compound	space group	functional	result	experiment
Mn3TlO6	C2/m	r2SCAN+U	ΔEf -1.68 eV per atom	-
Al3S2	R32	PBEsol	frequency of the lowest Γ-point optical mode (negative values denote imaginary frequencies) 96.52 1/cm	-
CdCl2	P-3m1	r2SCAN+D4	mass density 4.04 g/cc	CdCl2 (hexagonal, R-3m): density = 4.047 g/cm³ (298 K)
Dy2MgSi2	P4/mbm	PBE	ΔEf -0.72 eV per atom	-